orthorhombic TiNiSi [Pnma] was studied in r2SCAN+SOC (remark: The undoped crystal's own electrons and holes change the coefficient by 10 μV/K or more up to 10²¹ per cm³ at 300 K, up to 10²¹ at 600 K and up to 10²¹ at 900 K, and the second set's often at heavier doping and lower temperature too. Those values, of which some even have their sign reversed, hang on the overlap, and on giving electrons and holes the same relaxation time. HSE06 gives these bands no gap), where its undoped c-axis Seebeck coefficient at 300 K equals -55 μV K⁻¹, its undoped c-axis Seebeck coefficient at 600 K equals -58 μV K⁻¹ and its undoped c-axis Seebeck coefficient at 900 K equals -64 μV K⁻¹.

Br6 Li2 Na1 Np1 [R3] was studied in r2SCAN+U, where its nearest-neighbour bond length d(Li–Br) equals 2.68 Å, its nearest-neighbour bond length d(Np–Br) equals 2.91 Å and its nearest-neighbour bond length d(Na–Br) equals 2.92 Å.

Au1 Ga2 Mg2 [C2/m] was studied in r²SCAN, where its real permittivity ε′ at 633 nm equals -5.5 and its imaginary relative permittivity (2nk) at 633 nm equals 23.

In3TiCl6 [P21/c] was studied in r2SCAN+U+rVV10, where its nearest-neighbour bond length d(Ti–Cl) equals 2.40 Å and its nearest-neighbour bond length d(In–Cl) equals 2.94 Å.